- strontium metatantalate [P-31m, no. 162]: DFT-PBEsol unit cell volume (Z = 1) 129.0 Å³, volume per atom 14.33 Å³
- cubic antiperovskite Ca3OPb: r²SCAN+rVV10 unit cell volume (Z = 1) 111.8 Å³, volume per atom 22.35 Å³